Simulation summary

formula & symmetry & system & lab value & functional & remark & result \\
\hline
AsCaMg2P & P3m1 & - & - & PET-OMAD-S (machine-learned potential) & - & standard entropy at 298.15 K 142.45 J/(mol K) \\
Mg4N12P6S & I-43m & - & - & DFT (r2SCAN) & - & constant-volume heat capacity at 50 K 21 J/(mol K); constant-volume heat capacity at 100 K 94 J/(mol K); constant-volume heat capacity at 200 K 235 J/(mol K); constant-volume heat capacity at 298 K 334 J/(mol K); constant-volume heat capacity at 600 K 478 J/(mol K); constant-volume heat capacity at 1000 K 536 J/(mol K) \\
Sc2Co3Ni & R-3m & - & - & DFT (r2SCAN) & - & E_hull 0.0 meV atom⁻¹; atomisation energy per atom 4.82 eV/atom; electronic density of states at the Fermi level N(EF) 0.43 per eV per atom; band-structure Sommerfeld coefficient γ_band 6.12 mJ/(mol K²); density 6.59 g cm⁻³ \\
Cu2O3 (copper oxide) & Fdd2 & - & - & DFT (r2SCAN) & - & lowest ω_opt(Γ) (< 0 if imaginary) 153.1 cm⁻¹; direction-averaged CLTE at 300 K 5.814 ×10⁻⁶ K⁻¹; mean Gruneisen parameter ⟨γ⟩ (300 K) 0.552; constant-pressure heat capacity (Cp) at 300 K 92.05 J/(mol K); standard entropy at 298.15 K 85.65 J/(mol K) \\
BaMg2PtGe & I4mm & - & - & DFT (r2SCAN) & - & E_hull 74 meV atom⁻¹; atomisation energy per atom 3.69 eV/atom; electronic density of states at the Fermi level N(EF) 0.46 per eV per atom; band-structure Sommerfeld coefficient γ_band 5.40 mJ/(mol K²); density 6.35 g cm⁻³; SOC-corrected formation energy -0.666 eV/atom \\
BiRh3Te5 (bismuth rhodium telluride) & P2/m & - & - & DFT (r2SCAN) & - & E_hull 21 meV atom⁻¹; atomisation energy per atom 3.76 eV/atom; electronic density of states at the Fermi level N(EF) 0.55 per eV per atom; band-structure Sommerfeld coefficient γ_band 11.79 mJ/(mol K²); density 8.78 g cm⁻³; SOC-corrected formation energy -0.413 eV/atom \\
Fe-Co-Ni compound Fe2CoNi9 & P4/mmm & - & - & DFT (r2SCAN) & - & E_hull 11 meV atom⁻¹; atomisation energy per atom 4.74 eV/atom; electronic density of states at the Fermi level N(EF) 0.68 per eV per atom; band-structure Sommerfeld coefficient γ_band 19.2 mJ/(mol K²); density 8.97 g cm⁻³ \\
Ta-Mo compound TaMo5 & C2/m & - & - & DFT (r2SCAN) & - & E_hull 1 meV atom⁻¹; atomisation energy per atom 6.11 eV/atom; electronic density of states at the Fermi level N(EF) 0.48 per eV per atom; band-structure Sommerfeld coefficient γ_band 6.72 mJ/(mol K²); density 11.45 g cm⁻³; SOC-corrected formation energy -0.097 eV/atom \\
Sr4Zr4O11 (strontium zirconium oxide) & Pm & - & - & DFT (r2SCAN) & - & phonon contribution to the entropy (T = 50 K) 34 J/(mol K); phonon contribution to the entropy (T = 100 K) 129 J/(mol K); phonon contribution to the entropy (T = 200 K) 315 J/(mol K); phonon contribution to the entropy (T = 298 K) 462 J/(mol K); phonon contribution to the entropy (T = 600 K) 760 J/(mol K); phonon contribution to the entropy (T = 1000 K) 996 J/(mol K) \\
Ni2Sb3 (nickel antimonide) & R-3c & - & - & DFT (r2SCAN) & - & E_hull 39 meV atom⁻¹; atomisation energy per atom 3.57 eV/atom; electronic density of states at the Fermi level N(EF) 0.48 per eV per atom; band-structure Sommerfeld coefficient γ_band 5.60 mJ/(mol K²); density 8.13 g cm⁻³; SOC-corrected formation energy -0.175 eV/atom \\
BaZnSi (barium zinc silicide) & P6_3/mmc & - & - & DFT (r2SCAN) & - & phonon contribution to the entropy (T = 50 K) 15.6 J/(mol K); phonon contribution to the entropy (T = 100 K) 44.4 J/(mol K); phonon contribution to the entropy (T = 200 K) 86.7 J/(mol K); phonon contribution to the entropy (T = 298 K) 114.3 J/(mol K); phonon contribution to the entropy (T = 600 K) 165.3 J/(mol K); phonon contribution to the entropy (T = 1000 K) 203.1 J/(mol K) \\
CoGeTe3 & R-3 & - & - & r2SCAN+rVV10 & - & constant-volume heat capacity at 50 K 44.5 J/(mol K); constant-volume heat capacity at 100 K 85.0 J/(mol K); constant-volume heat capacity at 200 K 111.5 J/(mol K); constant-volume heat capacity at 298 K 118.5 J/(mol K); constant-volume heat capacity at 600 K 123.0 J/(mol K); constant-volume heat capacity at 1000 K 124.0 J/(mol K) \\
orthorhombic Co2Si & - & (110) surface plane, 4.4 Å thin film & - & PBEsol+DMFT & - & electronic heat capacity coefficient 32.07 mJ/(mol K²) \\
amorphous Al63Y37 oxide & - & - & - & r2SCAN+rVV10 & a learned potential made the glass & lattice vibrational entropy at 300 K 1.97 k_B per atom; E_ZPE 79.3 meV atom⁻¹ \\
TiTaSe4 (titanium tantalum selenide) & P-1 & - & - & PBEsol+DMFT & - & electronic heat capacity coefficient 6.828 mJ/(mol K²) \\
La3AlVSe7 (lanthanum aluminum vanadium selenide) & P6_3 & - & - & r2SCAN+rVV10 & - & constant-volume heat capacity at 50 K 108 J/(mol K); constant-volume heat capacity at 100 K 206 J/(mol K); constant-volume heat capacity at 200 K 268 J/(mol K); constant-volume heat capacity at 298 K 283 J/(mol K); constant-volume heat capacity at 600 K 295 J/(mol K); constant-volume heat capacity at 1000 K 298 J/(mol K) \\
Gd3Co2Ge4 (gadolinium cobalt germanide) & C2/m & - & - & r2SCAN+DMFT at 600 K with a fixed double counting & - & share of the density of states projected onto magnetic ions at the poorer gap edge in dynamical mean-field theory (0 if there is no gap or a wide band sets it) 0.00 %; electronic heat capacity coefficient by DMFT 16.2 mJ/(mol K²) \\
Zn-doped Ag3In (Zn on 2/5 In sites) & - & - & - & DFT (r2SCAN) & - & volumetric change from elements to compound -4.02 %; enthalpy of formation -0.0262 eV/atom; E_hull (compound itself excluded from the hull) 0.0074 eV/atom \\
C49 Si2Zr & - & - & heat capacity 64.4 J/(mol K) (298 K) & DFT (r2SCAN) & - & heat capacity at constant pressure (T = 300 K) 66.9 J/(mol K); specific heat capacity at 300 K 0.453 J/g·K; electronic contribution to the heat capacity 0.6 J/(mol K) \\
Mg-Mo-Rh compound MgMoRh2 & P4/mmm & - & - & PBEsol+DMFT & - & electronic heat capacity coefficient 6.960 mJ/(mol K²) \\
MgNiPdO4 (magnesium nickel palladium oxide) & Imma & - & - & r2SCAN+U & - & constant-volume heat capacity at 50 K 10.5 J/(mol K); constant-volume heat capacity at 100 K 39.9 J/(mol K); constant-volume heat capacity at 200 K 96.6 J/(mol K); constant-volume heat capacity at 298 K 128.8 J/(mol K); constant-volume heat capacity at 600 K 161.0 J/(mol K); constant-volume heat capacity at 1000 K 169.4 J/(mol K) \\
ordered Sr4.5Ca0.5Si3 & I4/m & - & - & DFT (r2SCAN) & - & E_hull 7 meV atom⁻¹; atomisation energy per atom 3.38 eV/atom; electronic density of states at the Fermi level N(EF) 0.21 per eV per atom; band-structure Sommerfeld coefficient γ_band 4.08 mJ/(mol K²); density 3.25 g cm⁻³ \\
La-Mg-Bi compound LaMgBi2 & P4/nmm & - & - & r2SCAN+rVV10 & - & E_hull 48 meV atom⁻¹; atomisation energy per atom 3.53 eV/atom; electronic density of states at the Fermi level N(EF) 0.36 per eV per atom; band-structure Sommerfeld coefficient γ_band 3.36 mJ/(mol K²); density 8.10 g cm⁻³; SOC-corrected formation energy -0.725 eV/atom \\
Ba5Ag2N (barium silver nitride) & Fmmm & - & - & r2SCAN+rVV10 & - & E_hull 54 meV atom⁻¹; atomisation energy per atom 3.09 eV/atom; electronic density of states at the Fermi level N(EF) 0.71 per eV per atom; band-structure Sommerfeld coefficient γ_band 13.36 mJ/(mol K²); density 4.85 g cm⁻³ \\